compound  symmetry  functional  C$_{V}$/V (r2SCAN+U, harmonic, T = 298 K) [MJ/(m³·K)]
Co3MnO4  I4/mmm  r²SCAN+U  3.49
Li$_{4}$WO$_{5}$  I4  r²SCAN+U  3.45